Calculated properties

Formula	Symmetry	Case	experiment	Method	Remark	Result
Mo2YTlO8	P-3m1	-	-	r2SCAN	-	average electron effective mass 1.70 m_e
Pt4CrV	Pmmm	under uniaxial strain of +3% in the [010] direction	-	PBEsol+DMFT	-	long-time d-shell moment in the paramagnet (maximum over sites) 2.821 μ_B; maximum equal-time d-shell moment 3.293 μ_B
Ba6CeO8	Fm-3m	-	-	r²SCAN+SOC	-	r2SCAN band gap with spin-orbit coupling 2.50 eV
MnCaO3	Cmcm	-	-	r²SCAN+U	-	principal component of the electric field gradient at the calcium site 2.54 ×10²¹ V/m²; asymmetry parameter η of the Ca EFG tensor 0.70; unsigned quadrupole coupling constant (QCC) of Ca 2.51 MHz; position of the highest-frequency peak in the calcium NQR spectrum 0.509 MHz; principal component of the electric field gradient at the manganese site 3.39 ×10²¹ V/m²; asymmetry parameter η of the Mn EFG tensor 0.83
defect chalcopyrite Ga2ZnSe4	I-4	using the r²SCAN-relaxed structure	band gap = 2.2 eV (defect chalcopyrite, 298 K, approximate)	LC-ωPBE	-	theoretical band-gap energy 7.0 eV
Sr4AlNbO8	P21/c	Al vacancy	-	r²SCAN with HSE06 band edges	further charges may be stable	unpaired-electron count n_unp at a net charge of +1 0.00; unpaired-electron count n_unp at a net charge of 0 1; unpaired-electron count n_unp at a net charge of -1 0.00; unpaired-electron count n_unp at a net charge of -3 0.00
Ag3Pd4Mn	I4/mmm	-	-	r2SCAN	-	PDOS(EF) of manganese 3d orbitals per eV per atom of Mn 0.12; PDOS(EF) of palladium 4d orbitals per eV per atom of Pd 0.29; PDOS(EF) of silver 4d orbitals per eV per atom of Ag 0.054
ZnCo8Zr3	R3m	-	-	r2SCAN	-	zirconium 4d occupation number per atom 3.3; centre of gravity of the occupied Zr 4d states with respect to the Fermi energy -2.68 eV; cobalt 3d occupation number per atom 7.8; centre of gravity of the occupied Co 3d states with respect to the Fermi energy -2.52 eV; zinc 3d occupation number per atom 9.9; centre of gravity of the occupied Zn 3d states with respect to the Fermi energy -7.42 eV